delafossite CuScO2 (space group R-3m), temperature: 300 by DFT (r2SCAN) → r2SCAN phonon thermal conductivity κph in the direction of poorest heat conduction at 300 K 19.50 W/m·K, average lattice thermal conductivity κL at 300 K without isotope scattering (Boltzmann transport equation, r2SCAN) 23.38 W/m·K, mean phonon Γ/ω at 300 K (r2SCAN BTE) 1.7 %, Wigner coherence term as a fraction of the total lattice thermal conductivity at 300 K (r2SCAN, Boltzmann transport) 1 %, 4ph scattering rate Γ_4ph normalised by the total rate for heat-carrying modes at 300 K (BTE with r2SCAN force constants) 18 %, phonon MFP at 50% of cumulative κL at 300 K from the Boltzmann transport equation with r2SCAN 87.5 nm